Simulation summary

According to PBEsol, SnC₇ in P4̄3m has a Vickers hardness (empirical estimate) of 30.85 GPa, a longitudinal speed of sound in a polycrystal of 10.25 km/s, a transverse speed of sound in a polycrystal of 6.217 km/s and an elastic Debye temperature of 1024 K.